Computed values

DFT-r2SCAN gives Mg2GaVO6 (R3) (at 600 K) a frequency below which heat is carried (50%) of 76 cm-1 and a frequency below which heat is carried (90%) of 334 cm-1.
r2SCAN+rVV10 predicts that tetragonal AgIn3Sb2Te2 (P-4m2) (at 600 K) has a frequency below which heat is carried (50%) of 29 cm-1 and a frequency below which heat is carried (90%) of 69 cm-1.
DFT-r2SCAN gives Zn2GeSe4 (I-42m) (at 600 K) a frequency below which heat is carried (50%) of 38 cm-1 and a frequency below which heat is carried (90%) of 70 cm-1.
DFT-r2SCAN gives triclinic Cs2Al2O(AsO4)2 (P-1) (at 300 K) a frequency below which heat is carried (90%) of 377 cm-1.
DFT-r2SCAN gives orthorhombic MgVO(AsO4) (P212121) (at 300 K) a frequency below which heat is carried (50%) of 64 cm-1 and a frequency below which heat is carried (90%) of 297 cm-1.
DFT-r2SCAN predicts that hexagonal CaMgSn (P-62m) (at 300 K) has a frequency below which heat is carried (50%) of 46 cm-1 and a frequency below which heat is carried (90%) of 95 cm-1.
r2SCAN+rVV10 gives Tl2PdCl4 (P4/mmm) (at 300 K) a frequency below which heat is carried (50%) of 22 cm-1 and a frequency below which heat is carried (90%) of 70 cm-1.
DFT-r2SCAN predicts that triclinic Nd2Cu(SO4)2(TeO3)2 (P-1) (at 300 K) has a frequency below which heat is carried (50%) of 42 cm-1.
r2SCAN+rVV10 gives trigonal Ba3SeS2 (P-3m1) (at 300 K) a frequency below which heat is carried (50%) of 46 cm-1 and a frequency below which heat is carried (90%) of 91 cm-1.
r2SCAN+rVV10 predicts that Ba2YAg5Se6 (C2/m) (at 300 K) has a frequency below which heat is carried (50%) of 26 cm-1 and a frequency below which heat is carried (90%) of 107 cm-1.
r2SCAN+U predicts that orthorhombic Nd3FeO6 (Cmc21) (at 600 K) has a frequency below which heat is carried (50%) of 50 cm-1 and a frequency below which heat is carried (90%) of 148 cm-1.
DFT-r2SCAN gives Tb2SnS5 (Pbam) (at 300 K) a frequency below which heat is carried (50%) of 50 cm-1 and a frequency below which heat is carried (90%) of 144 cm-1.
DFT-r2SCAN predicts that monoclinic Na4PbGe2S6 (C2) (at 300 K) has a frequency below which heat is carried (50%) of 33 cm-1 and a frequency below which heat is carried (90%) of 156 cm-1.
DFT-r2SCAN predicts that orthorhombic KBePO4 (Pna21) (at 300 K) has a frequency below which heat is carried (90%) of 554 cm-1.
DFT-r2SCAN gives tetragonal Li2GaAlSe4 (I-4) (at 300 K) a frequency below which heat is carried (50%) of 40 cm-1 and a frequency below which heat is carried (90%) of 95 cm-1.
DFT-r2SCAN predicts that ErAsSe (Pnma) (at 300 K) has a frequency below which heat is carried (50%) of 79 cm-1 and a frequency below which heat is carried (90%) of 144 cm-1.